| Compound | Symmetry | Theory | Remark | Result |
|---|---|---|---|---|
| cesium sodium tin oxide CsNaSn2O3 | R32 | r²SCAN+rVV10 | - | formation energy -1.59 eV/atom |
| A15 V3Au | - | LAK | doubtful: it includes the strain energy of another functional's geometry | formation energy 0.02 eV/atom |
| vanadium iron phosphide VFeP | Pnma | DFT (r2SCAN) | - | magnetic moment 0.00 μB/atom |
| La2Co5 intermetallic | R-3m | DFT (r2SCAN) | - | density 7.19 g/cm³; cohesive energy 4.52 eV/atom; states at Fermi level 0.67 per eV per atom |
| Ca3Y2Ni7 intermetallic | P-3m1 | DFT (r2SCAN) | - | density 5.83 g/cm³; energy above competing phases 166 meV/atom; cohesive energy 4.01 eV/atom; states at Fermi level 0.49 per eV per atom |
| MnBr3 | P-1 | r²SCAN+rVV10 | or more | electron mass in the heaviest direction 50 mₑ |
| iron rhodium oxide FeRhO3 | R3c | r²SCAN+U | - | largest atomic moment 3.88 μB; magnetisation 0.00 T; lead of parallel spins over the best other order -123 meV per magnetic atom |
| gadolinium iron cobalt iodide Gd2FeCoI | P63/mmc | DFT (r2SCAN) | - | magnetic moment 2.39 μB/atom |